DFT results

When In₃GaSe₄ (space group P3m1) is calculated with PET-MAD-S 1.6+D3(BJ) (machine-learned potential), the cell volume is 225.3 Å³, the number of formula units Z is 1 and the volume per atom is 28.16 Å³.
When Ca₄SbAs (space group P4/mmm) is calculated with OFR2, the cell volume is 179.8 Å³, the number of formula units Z is 1 and the volume per atom is 29.96 Å³.
When GeSi2 (space group C2/m) is calculated with Tersoff (force field), the cell volume (Z = 8) is 500.3 Å³.
When NbIrSi (space group Pnma) is calculated with PET-OMAD-S (machine-learned potential), the cell volume (12 atoms) is 175.6 Å³ and the volume per atom is 14.64 Å³.
When HfMoNb (space group P4/nmm) is calculated with r2SCAN, the cell volume is 110.3 Å³ and the number of formula units Z is 2.
When W₂CrO₉ (space group Cmmm) is calculated with PET-OMat-S (machine-learned potential), the cell volume (24 atoms) is 362.3 Å³ and the volume per atom is 15.09 Å³.
When Na₂PbSn (space group P6₃/mmc) is calculated with PBEsol, the cell volume is 241.0 Å³ and the number of formula units Z is 2.
When Cs₂ZnBr₄ (space group Pnma) is calculated with PBE, the cell volume (28 atoms) is 1156 Å³.
We ran HSEsol on AgS (space group Cmce) and found that its cell volume is 334.7 Å³, its number of atoms in the cell is 16 and its volume per atom is 20.92 Å³.
When Mn₄NI₅ (space group I4̄) is calculated with r2SCAN+U, the cell volume is 677.6 Å³, the number of formula units Z is 2 and the volume per atom is 33.88 Å³.
We ran r2SCAN on Pd8Au2Ge (space group C2/m) and found that its cell volume (Z = 2) is 339.2 Å³ and its volume per atom is 15.42 Å³.
We ran LDA on ordered Zr₀.₅Ti₀.₅N (space group R3̄m) and found that its cell volume (hexagonal axes, 12 atoms) is 124.5 Å³ and its volume per atom is 10.38 Å³.